DFT results

GFN1-xTB (tight binding) gives fcc Pt a unit-cell volume (4 atoms) of 69.10 Å³.

r2SCAN+D3(BJ) predicts that C2H2O4 [P21/c] (remark: doubtful) has a unit cell volume (16 atoms) of 146.1 Å³.

PBEsol gives PbHf2ZrO7 [P21/m] a volume of the unit cell of 316.4 Å³ and a number of atoms in the cell of 22.

mBEEF gives WV2SiC4 [P3m1] a cell volume V of 91.18 Å³ and a number of atoms in the cell of 8.

GFN1-xTB (tight binding) predicts that GeC7 [P-43m] has a unit cell volume (Z = 1) of 57.07 Å³.

PBEsol gives AuPb2Sn2 [Aea2] a cell volume of 540.6 Å³, a number of atoms in the cell of 20 and a volume per atom of 27.03 Å³.

r2SCAN+rVV10 predicts that HfNbONS2 [P21] has a conventional cell volume (Z = 6) of 528.5 Å³.

r2SCAN+U+rVV10 gives Rb2TiVCl6 [P-3m1] a unit cell volume of 260.1 Å³ and a number of formula units Z of 1.

MACE-MPA-0 (machine-learned potential) gives LaCuO3 [R-3c] a cell volume V (hexagonal axes, Z = 6) of 355.1 Å³.

PBE gives hexagonal GeO2 a unit-cell volume of 128.8 Å³ and a number of atoms in the cell of 9.

r²SCAN predicts that MgHg2ZnO4 [Pmmm] has a volume of the unit cell of 100.3 Å³ and a number of formula units Z of 1.

PBEsol gives Ir2GaB [Cmcm] a unit cell volume of 196.9 Å³, a number of formula units Z of 4 and a volume per atom of 12.31 Å³.

MACE-MPA-0 (machine-learned potential) gives Sr5BiPO2 [Cm] a volume of the conventional unit cell of 503.1 Å³ and a number of atoms in the cell of 18.

r²SCAN predicts that rock-salt LaP [Fm-3m] has a unit-cell volume (8 atoms) of 223.9 Å³.

SG4 predicts that PdRhRu12 [P2/m] has a unit cell volume (Z = 1) of 188.2 Å³.

MACE-MPA-0 (machine-learned potential) predicts that Cd4SeTe3 [I-42m] has a unit-cell volume of 559.4 Å³, a number of formula units Z of 2 and a volume per atom of 34.96 Å³.

PET-OMat-S (machine-learned potential) predicts that MnGe2SeTe2 [I4/mmm] (remark: not the ground state) has a volume of the conventional unit cell of 300.2 Å³ and a number of formula units Z of 2.

PBE predicts that NbTaSiGe [Pmmm] has a cell volume V of 65.81 Å³, a number of atoms in the cell of 4 and a volume per atom of 16.45 Å³.

r2SCAN+U predicts that VO(OH) [Pnma] has a unit cell volume (16 atoms) of 140.6 Å³ and a volume per atom of 8.790 Å³.

PBEsol predicts that HfZr2Si3N8 [P1] has a cell volume V of 162.3 Å³ and a number of atoms in the cell of 14.

CHGNet 0.3.0 (machine-learned potential) predicts that LiFeO2 [I41/amd] has a unit cell volume of 149.7 Å³, a number of formula units Z of 4 and a volume per atom of 9.355 Å³.

AM05 gives HgTe [P63/mmc] (remark: doubtful: it relaxed to a cell whose proportions differ from the given one's by over 8%) a unit cell volume (Z = 2) of 141.8 Å³.

PBE gives La2Co9Al16 [Immm] a unit cell volume of 802.4 Å³ and a number of atoms in the cell of 54.

r²SCAN predicts that CoPtNi2Si4 [Pm] has a volume of the conventional unit cell of 100.8 Å³ and a number of formula units Z of 1.

r2SCAN+rVV10 gives Ba2AsI [R-3m] a volume of the conventional unit cell (hexagonal axes, Z = 3) of 495.0 Å³ and a volume per atom of 41.25 Å³.

GFN1-xTB (tight binding) gives HfSi5C6 [P3m1] a cell volume V (12 atoms) of 145.2 Å³.

HSE06 gives PdAu4Sn [C2/m] a unit cell volume (Z = 2) of 213.6 Å³.

r2SCAN+rVV10 predicts that BaAu2SnSe3S [P1] has a volume of the unit cell (8 atoms) of 224.8 Å³.

PBEsol gives YAuSi [P-6m2] (remark: doubtful: it relaxed to a cell whose proportions differ from the given one's by over 8%) a unit cell volume of 59.33 Å³ and a number of formula units Z of 1.

r2SCAN+rVV10 predicts that GdZnGa3 [Pm-3m] has a conventional cell volume of 277.5 Å³ and a number of atoms in the cell of 15.

LDA+SOC gives COTe [R3m] a unit cell volume (hexagonal axes) of 210.9 Å³ and a number of atoms in the cell of 9.

PET-OMat-S (machine-learned potential) predicts that TaW2C3 [Pm] has a unit cell volume (Z = 1) of 65.27 Å³ and a volume per atom of 10.88 Å³.